DFT results

gallium arsenide (GaAs), Mg(Ga) center
functional: HSE06
net spin moment (charge -1): 0 μB

beta-gallium(III) oxide (space group C2/m, no. 12), nearest-neighbor S(O)–Al(Ga) pair
functional: HSE06
remark: Al_Ga–S_O(+6) can rearrange into a lower defect; Al_Ga–S_O(+6) may not be converged; the host may rearrange around Al_Ga–S_O(+6)
net spin moment (charge +6): 0 μB